{"formula": "θ-tantalum(III) nitride", "sg": "P-6m2", "case": "at p = 3 GPa", "xc": "DFT-PBEsol", "density of states within about 0.2 eV of the Fermi level [states/eV per atom]": 0.035}
{"formula": "hcp elemental cadmium", "xc": "DFT-PBE", "density of states within about 0.2 eV of the Fermi level [states/eV per atom]": 0.226, "mean Fermi velocity [10⁵ m/s]": 13.91}
{"formula": "C15 TaV2", "sg": "Fd-3m", "xc": "DFT-PBEsol", "density of states within about 0.2 eV of the Fermi level [states/eV per atom]": 1.304, "Drude plasma energy (mean over directions) [eV]": 3.447, "resistivity times mean free path, ρλ (mean over directions) [10⁻¹⁶ Ω m²]": 8.768}
{"formula": "CoPtGeSi", "sg": "Pmn21", "case": "(100) surface, 7.0 Å film", "xc": "DFT-PBEsol", "density of states within about 0.2 eV of the Fermi level [states/eV per atom]": 0.654}
{"formula": "body-centered cubic elemental potassium", "case": "-1.6% (110) biaxial strain", "xc": "PBE+D3(BJ)", "density of states within about 0.2 eV of the Fermi level [states/eV per atom]": 0.722, "mean Fermi velocity [10⁵ m/s]": 8.360, "Drude plasma energy (mean over directions) [eV]": 4.301, "resistivity times mean free path, ρλ (mean over directions) [10⁻¹⁶ Ω m²]": 21.15, "energy relative to the unstrained cell [meV/atom]": 0.893, "mean in-plane stress, positive in tension [GPa]": -0.126, "experiment": "unstrained K (bcc, Im-3m): plasma energy = 3.72 eV (optical)"}
{"formula": "trigonal HfNbN", "sg": "P3m1", "xc": "PW91", "density of states within about 0.2 eV of the Fermi level [states/eV per atom]": 0.237, "mean Fermi velocity [10⁵ m/s]": 3.517}
{"formula": "rock-salt ZrC", "sg": "Fm-3m", "case": "(001) surface, 9.3 Å film", "xc": "DFT-PBEsol", "density of states within about 0.2 eV of the Fermi level [states/eV per atom]": 0.157}
{"formula": "AlB2-type yttrium diboride", "case": "biaxially strained by +1.5% in the (10-10) plane, cell otherwise fixed", "xc": "DFT-PBE", "density of states within about 0.2 eV of the Fermi level [states/eV per atom]": 0.329, "mean Fermi velocity [10⁵ m/s]": 6.009}
{"formula": "tetragonal ditantalum silicide (Ta2Si)", "sg": "I4/mcm", "xc": "DFT-PBEsol", "density of states within about 0.2 eV of the Fermi level [states/eV per atom]": 0.557, "shear modulus (Hill average) [GPa]": 116.0, "Young's modulus (Hill average) [GPa]": 297.6, "elastic constant C11 [GPa]": 355.0, "elastic constant C12 [GPa]": 179.5, "elastic constant C13 [GPa]": 158.8}
{"formula": "trigonal SnSi3", "sg": "P3m1", "case": "cell parameters taken from GeSi3", "xc": "revTPSS", "density of states within about 0.2 eV of the Fermi level [states/eV per atom]": 0.132}
{"formula": "FeB-type titanium monosilicide", "sg": "Pnma", "xc": "DFT (LDA)", "density of states within about 0.2 eV of the Fermi level [states/eV per atom]": 0.291}
{"formula": "rock-salt ScAs", "sg": "Fm-3m", "case": "-1% biaxial strain in the (001) plane", "xc": "DFT-r2SCAN", "density of states within about 0.2 eV of the Fermi level [states/eV per atom]": 0.109, "Drude plasma energy (mean over directions) [eV]": 2.650, "Drude plasma energy (in the basal plane) [eV]": 2.666, "Drude plasma energy (along c) [eV]": 2.618, "resistivity times mean free path, ρλ (mean over directions) [10⁻¹⁶ Ω m²]": 51.71, "resistivity times mean free path, ρλ (in the basal plane) [10⁻¹⁶ Ω m²]": 51.27}
{"formula": "rutile iridium(IV) oxide", "case": "-2.4% (001) biaxial strain", "xc": "DFT-PBE", "density of states within about 0.2 eV of the Fermi level [states/eV per atom]": 0.465, "energy relative to the unstrained cell [meV/atom]": 18.44, "mean in-plane stress, positive in tension [GPa]": -12.00}
{"formula": "hexagonal WNbC2", "sg": "P-6m2", "case": "cell parameters taken from TaNbC2", "xc": "DFT-PBEsol", "density of states within about 0.2 eV of the Fermi level [states/eV per atom]": 0.531, "mean Fermi velocity [10⁵ m/s]": 3.541, "Drude plasma energy (mean over directions) [eV]": 4.298, "Drude plasma energy (in the basal plane) [eV]": 5.037, "Drude plasma energy (along c) [eV]": 2.163, "resistivity times mean free path, ρλ (mean over directions) [10⁻¹⁶ Ω m²]": 11.27}
{"formula": "orthorhombic PdSn(0 0 1) surface", "case": "film thickness 9.4 Å", "xc": "r2SCAN+SOC", "density of states within about 0.2 eV of the Fermi level [states/eV per atom]": 0.506}
{"formula": "rhombohedral TaVC2", "sg": "R3m", "case": "cell parameters taken from TaSiC2", "xc": "optB88-vdW", "density of states within about 0.2 eV of the Fermi level [states/eV per atom]": 0.508, "mean Fermi velocity [10⁵ m/s]": 3.598}
{"formula": "tetragonal TiIn2", "sg": "I4/mmm", "xc": "DFT-PBEsol", "remark": "doubtful", "density of states within about 0.2 eV of the Fermi level [states/eV per atom]": 0.504}
{"formula": "cubic Ta3Si", "sg": "Pm-3n", "case": "cell parameters taken from V3Si", "xc": "PW91", "density of states within about 0.2 eV of the Fermi level [states/eV per atom]": 0.729}
{"formula": "tetragonal dimolybdenum nitride (Mo2N)", "sg": "P42/mnm", "case": "cell parameters taken from Ti2N", "xc": "WC", "density of states within about 0.2 eV of the Fermi level [states/eV per atom]": 0.710}
{"formula": "B2 ruthenium monoaluminide", "sg": "Pm-3m", "case": "+1.5% shear, axes [110] and [001]", "xc": "DFT-PBE", "density of states within about 0.2 eV of the Fermi level [states/eV per atom]": 0.812, "mean Fermi velocity [10⁵ m/s]": 5.444, "Drude plasma energy (mean over directions) [eV]": 7.676, "resistivity times mean free path, ρλ (mean over directions) [10⁻¹⁶ Ω m²]": 5.644, "energy relative to the unstrained cell [meV/atom]": 1.198, "shear stress [GPa]": 1.891}
{"formula": "rhombohedral ZrTaC2", "sg": "R-3m", "xc": "DFT-PBE", "density of states within about 0.2 eV of the Fermi level [states/eV per atom]": 0.279, "mean Fermi velocity [10⁵ m/s]": 7.403}
{"formula": "orthorhombic BaSrPt2Sb6(1 1 0) surface", "sg": "Amm2", "case": "film thickness 8.0 Å", "xc": "DFT-r2SCAN", "remark": "doubtful", "density of states within about 0.2 eV of the Fermi level [states/eV per atom]": 0.426}
{"formula": "Ta3Al", "sg": "P63/mmc", "xc": "DFT (LDA)", "density of states within about 0.2 eV of the Fermi level [states/eV per atom]": 1.371}
{"formula": "tetragonal ZrVB2", "sg": "P4/mmm", "case": "cell parameters taken from ZrVC2", "xc": "DFT-r2SCAN", "density of states within about 0.2 eV of the Fermi level [states/eV per atom]": 0.324, "mean Fermi velocity [10⁵ m/s]": 7.108}
{"formula": "hexagonal zirconium boride (ZrB2)", "sg": "P6/mmm", "case": "cell parameters taken from TiB2", "xc": "DFT (LDA)", "density of states within about 0.2 eV of the Fermi level [states/eV per atom]": 0.095}
{"formula": "tetragonal RuCoAl2", "sg": "P4/mmm", "xc": "RPBE", "density of states within about 0.2 eV of the Fermi level [states/eV per atom]": 0.547, "mean Fermi velocity [10⁵ m/s]": 4.036}
{"formula": "MoAl2", "sg": "P6/mmm", "xc": "rSCAN", "density of states within about 0.2 eV of the Fermi level [states/eV per atom]": 0.559}
{"formula": "iron dibromide (FeBr2)", "case": "nanosheet, 2L, θ = 0°, Br aligned over a deeper Br atom", "xc": "rev-vdW-DF2", "density of states within about 0.2 eV of the Fermi level [states/eV per atom]": 0.952, "spin polarisation near the Fermi level [%]": -100, "largest spin moment on one atom [μB]": 3.452}
{"formula": "AgSn3", "sg": "P-6m2", "xc": "DFT-PBEsol", "density of states within about 0.2 eV of the Fermi level [states/eV per atom]": 0.454, "shear modulus (Hill average) [GPa]": 9.20, "Young's modulus (Hill average) [GPa]": 26.28, "elastic constant C11 [GPa]": 69.47, "elastic constant C12 [GPa]": 59.03, "elastic constant C13 [GPa]": 49.18}
{"formula": "hexagonal Au2CuIn", "sg": "P-6m2", "xc": "DFT-PBE", "density of states within about 0.2 eV of the Fermi level [states/eV per atom]": 0.289}
{"formula": "hexagonal nickel bismuthide (NiBi)", "sg": "P63/mmc", "case": "cell parameters taken from NiSb", "xc": "DFT-PBEsol", "density of states within about 0.2 eV of the Fermi level [states/eV per atom]": 0.522, "mean Fermi velocity [10⁵ m/s]": 6.961, "largest spin moment on one atom [μB]": 0.000}
{"formula": "hexagonal VW3N4", "sg": "P-6m2", "xc": "DFT-PBE", "density of states within about 0.2 eV of the Fermi level [states/eV per atom]": 0.426}